Simulation summary

r²SCAN+U run on monoclinic Tl₂PuO₂Cl₄ [C2/m, monoclinic] finished: calculated band-gap energy = 1.48 eV